Simulation summary

[DFT-r2SCAN] YScGeO₅ [C2/c]: valence-band hole effective mass at an angle of 4° to the reciprocal axis c* = 0.81 m_e, m_h* (∥ b) = 4.3 m_e, effective mass of holes at 4° to the a-axis = 4.9 m_e
[r²SCAN+rVV10] Cs3Dy2US6 [C2/m]: average volume per atom = 29.2 Å^3/atom
[DFT-r2SCAN] ScMo(BO₃)₂ [C2/c]: altermagnetic (AM) stabilisation energy ΔE = min(E_non-AM) − min(E_AM) = -0.6 meV per magnetic atom
[DFT-r2SCAN] Pb₂YTaO₆ [C2/m]: electron effective mass perpendicular to the bc plane = 0.24 m_e, electron effective mass along b = 0.41 m_e, c-axis electron effective mass = 0.55 m_e
[DFT-r2SCAN] ScBC [P6₃/mmc] (remark: metallic, and in good metals electrons carry most of the heat): electronic thermal conductivity κ_e at room temperature estimated using the Wiedemann-Franz law = 110 W/m·K, B/G = 1.03, longitudinal speed of sound = 11.2 km s⁻¹, v_t = 7.32 km s⁻¹, mean acoustic wave velocity = 8.03 km s⁻¹, Debye temperature T_D = 1152 K, κ_min = 3.3 W/m·K
[MACE-MPA-0 (machine-learned potential)] BaIr₂In₅ [Immm] (remark: without LO-TO splitting): top zone-centre optical mode = 221 1/cm
[SevenNet-l3i5+D3(BJ) (machine-learned potential)] La2Al2SiGeO10 [C2]: highest phonon frequency at q = 0 for the cell used in the calculation = 889.5 1/cm
[DFT-HSE06] ordered NbW₀.₅Mo₁.₅ [Cmmm], V_W[0], 36-atom cell, chemical potentials of the pure elements (remark: doubtful: it includes the strain energy of another functional's geometry): E_f = 5.11 eV